Simulation summary

With DFT (r2SCAN), we obtain for BaMg2AuAg (I4mm, no. 107) a lattice parameter a of 4.495 Å and a lattice constant c of 12.79 Å.
With r²SCAN+U, we obtain for Sr3Mn2O5Cl2 (I4/mmm, no. 139) a DOS at EF of 0.18 per eV per atom.
With DFT (r2SCAN), we obtain for AuGaClBr3 (P1, no. 1) a bulk modulus B of 5 GPa.
Calculations on hexagonal BaNiO3(10-10) deposited on monoclinic Ta2O5(100) with r²SCAN+rVV10 with HSE06 band edges yield a valence band discontinuity ΔEv (positive if higher in BaNiO3) of 0.694 eV and a conduction band discontinuity ΔEc (positive if higher in BaNiO3) of -0.795 eV.